Q: What does r²SCAN give for hexagonal TiVSnC (P6_3mc, #186)?
A: The volume of the conventional unit cell (Z = 2) is 113.4 Å³.

Task: estimate the r2SCAN+rVV10 result for orthorhombic CsBaInThTe5 (Cmc2_1, #36).
Answer: volume of the conventional unit cell (Z = 4) 1434 Å³

Task: estimate the r²SCAN result for monoclinic ordered Sn0.125Si0.375Ge0.5 (Pm, #6).
Answer: volume of the conventional unit cell 184.8 Å³ and number of atoms in the cell 8

Q: What does SCAN+rVV10 give for tetragonal Cs3FeO4 (I4/mmm, #139)?
A: The volume of the conventional unit cell is 353.9 Å³ and the number of formula units Z is 2.

Q: What does r2SCAN+D4 give for monoclinic HPO3 (P2_1, #4)?
A: The volume of the conventional unit cell (Z = 2) is 108.6 Å³ and the volume per atom is 10.86 Å³.

Task: estimate the HSE result for tetragonal MgZnRh2N2 (P4/mmm, #123).
Answer: volume of the conventional unit cell 71.59 Å³ and number of atoms in the cell 6

Task: estimate the GGA-PBE result for half-Heusler HfPdSn.
Answer: volume of the conventional unit cell 257.2 Å³, number of formula units Z 4 and volume per atom 21.43 Å³

Q: What does GGA-PBE give for GaAlO3 (R-3c)?
A: The volume of the conventional unit cell (hexagonal axes, Z = 6) is 285.8 Å³.

Q: What does SevenNet-0 (machine-learned potential) give for trigonal Hg2Mg4S3Se3 (P3m1, #156)?
A: The volume of the conventional unit cell is 316.5 Å³ and the number of atoms in the cell is 12.

Task: estimate the r²SCAN result for Mg2ZrAu (C2/m).
Answer: volume of the conventional unit cell 3314 Å³ and number of atoms in the cell 160

Q: What does GFN1-xTB (tight binding) give for hexagonal TiMo3S8 (P-6m2, #187) (remark: doubtful: it relaxed to a cell whose proportions differ from the given one's by over 8%)?
A: The volume of the conventional unit cell is 213.7 Å³ and the number of formula units Z is 1.

Q: What does r²SCAN give for YBi3O6 (I-42m)?
A: The volume of the conventional unit cell (80 atoms) is 1356 Å³.

Task: estimate the r2SCAN+rVV10 result for tetragonal Tl2PbCl4 (I-42d, #122).
Answer: volume of the conventional unit cell (Z = 4) 775.3 Å³

Q: What does LDA give for monoclinic Al2B3N5 (C2, #5)?
A: The volume of the conventional unit cell is 148.0 Å³, the number of atoms in the cell is 20 and the volume per atom is 7.399 Å³.

Q: What does r²SCAN give for orthorhombic Al4PNSb2 (Amm2, #38)?
A: The volume of the conventional unit cell is 338.1 Å³ and the number of formula units Z is 2.

Task: estimate the r²SCAN result for orthorhombic ZrTa2MoB4 (Pmm2, #25).
Answer: volume of the conventional unit cell 92.01 Å³ and number of atoms in the cell 8